First-principles data

Task: estimate the r²SCAN+rVV10 result for Rb4S4V (P42/nmc).
Answer: Curie temperature 3.1 K, mean field temperature 4.1 K, Curie Weiss temperature 4.1 K, magnon bandwidth 4.2 meV, spin wave stiffness 18 meV Å² and exchange stiffness 0.02 pJ/m

Q: What does r²SCAN give for the (120) face of O6WY2 (P212121)?
A: The surface ionization energy is 6.28 eV.

Q: What does HSE give for Cs3O4 (Fdd2)?
A: The calculated least direct gap is 0.41 eV.

Q: What does r²SCAN+rVV10 with HSE06 band edges give for PbBrF(001) covered by tetragonal BaTiO3(100)?
A: The valence offset (film less substrate) is 1.10 eV and the conduction offset (film less substrate) is 1.13 eV.

Task: estimate the r²SCAN result for BaCa2O5Ru (Immm).
Answer: field gradient Vzz (Ba) 13.9 ×10²¹ V/m², field gradient's asymmetry (Ba) 0.03, quadrupole coupling size (Ba) 79.6 MHz, highest NQR line (Ba) 39.8 MHz, field gradient Vzz (Ca) -2.44 ×10²¹ V/m² and field gradient's asymmetry (Ca) 0.82

Task: estimate the r²SCAN result for Ge6Mn6Tm (P6/mmm).
Answer: colour CIELAB (L*) 76, colour CIELAB (a*) 4, colour CIELAB (b*) 4 and colour CIELAB (C*) 6

Task: estimate the r²SCAN result for Mg3Pd2Y3Zn (P-62m).
Answer: bulk modulus 69 GPa

Q: What does HSE give for N on Ge's site next to interstitial F in diamond-cubic Ge (Fd-3m)?
A: The binding energy (positive if they attract) (N_Ge(+1) + F_i(-1) → N_Ge–F_i(0)) is 1.30 eV.

Task: estimate the r²SCAN result for the (111) face of B-O5V2 (terminated by O over O and O, from the bulk band edges).
Answer: surface ionization energy 7.93 eV

Q: What does r²SCAN+SOC give for alpha-AuSe (remark: The undoped crystal's own electrons and holes change the coefficient by 10 μV/K or more up to 10²¹ per cm³ at 300 K, up to 10²¹ at 600 K and up to 10²¹ at 900 K, and the second set's often at heavier doping and lower temperature too. Those values, of which some even have their sign reversed, hang on the overlap, and on giving electrons and holes the same relaxation time. r2SCAN can close a real gap. HSE06 gives these bands no gap)?
A: The undoped Seebeck coefficient (best conducting, 600 K) is -11 μV/K, the undoped Seebeck coefficient (best conducting, 900 K) is -20 μV/K, the undoped Seebeck coefficient (second, 300 K) is -6 μV/K, the undoped Seebeck coefficient (second, 600 K) is -14 μV/K and the undoped Seebeck coefficient (second, 900 K) is -22 μV/K.

Task: estimate the PBE0 result for La2MgTiO6 (P21/c) (on the r2SCAN structure).
Answer: calculated least direct gap 5.70 eV

Task: estimate the r²SCAN+U result for Ba2CoF6 (P-1).
Answer: bulk modulus 70 GPa